crystal  symmetry  theory  result
LaY₆Sc₂  P-62m  r2SCAN meta-GGA  volume of the unit cell (9 atoms) 288.3 Å³
NiPt₂Ag  R3m  r2SCAN meta-GGA  volume of the conventional unit cell (hexagonal axes, Z = 3) 177.6 Å³
ZrSi4Ge5  Imm2  DFT (PBEsol)  volume of the conventional unit cell (20 atoms) 454.1 Å³
Cs₂LiRhCl₆  Fm-3m  r²SCAN+rVV10  unit cell volume 1000 Å³; number of atoms in the cell 40